MS-B86bl predicts that Ta8Sn (I4/mmm) has a density of states within about 0.2 eV of the Fermi level of 1.046 states/eV per atom.
r2SCAN+rVV10 predicts that Au(111) (Fm-3m) deposited on ZnSnSb2(110) (I-42d) has a shortest distance across of 2.59 Å and an interface dipole of 0.709 eV.
r2SCAN+rVV10 gives amorphous germanium-silicon-selenium (23 at.% Ge, 6 at.% Si and 71 at.% Se) (remark: a learned potential made the glass) a density of 3.98 g/cm³.
r2SCAN+rVV10 gives Sr5Ge2Sb2 (Cmce) an electrons per atom (filled shells, Ge 4s) of 1.6, a band centre from the valence band top (filled shells, Ge 4s) of -7.82 eV, an electrons per atom (filled shells, Ge 4p) of 3.6, a band centre from the valence band top (filled shells, Ge 4p) of -1.64 eV, an electrons per atom (filled shells, Sb 5s) of 1.8 and a band centre from the valence band top (filled shells, Sb 5s) of -8.21 eV.
BEEF-vdW gives cubic vanadium(III) nitride an energy of formation of -0.89 eV/atom. When VN (Fm-3m) is measured, the formation enthalpy is -217.2 kJ/mol (298 K).
r2SCAN gives K2Sm2IrO7 (potassium samarium iridium oxide) (R-3c) a mean phonon frequency (K) of 150 cm-1, a mean phonon frequency (Sm) of 131 cm-1, a mean phonon frequency (Ir) of 196 cm-1 and a mean phonon frequency (O) of 402 cm-1.
r2SCAN predicts that Nb4NiSi (niobium nickel silicide) (P4/mcc) has a colour CIELAB (L*) of 82, a colour CIELAB (a*) of -2, a colour CIELAB (b*) of 5 and a colour CIELAB (C*) of 5.
PET-OMat-S (machine-learned potential) predicts that Ca5Ga2P4 (calcium gallium phosphide) (Cmce) (remark: without LO-TO splitting) has a top optical phonon of 313 cm-1.
derived from HSE06, and from the study of self-trapping (r2SCAN, with the carrier's self-interaction removed) predicts that disodium ditungstate (Na2W2O7) (Cmce) has a calculated band gap less the depth of the self-trapped hole's level of 3.09 eV.
r2SCAN gives Ni3Al on amorphous HfO2 (remark: a learned potential made the glass) a work function of the parted electrode of 4.331 eV and a unrelaxed work of separation of 2.046 J/m².
r2SCAN+rVV10 gives Mn2Se3S (Pm) a mean phonon frequency (Mn) of 216 cm-1, a mean phonon frequency (Se) of 145 cm-1 and a mean phonon frequency (S) of 240 cm-1.
r2SCAN predicts that Ag2ZnF4 (silver zinc fluoride) (Pbam) has a bulk over shear modulus of 3.70, a longitudinal sound speed of 3.81 km/s, a transverse sound speed of 1.70 km/s, a mean sound speed of 1.92 km/s, a Debye temperature of 242 K and a minimum lattice thermal conductivity of 0.72 W/(m K).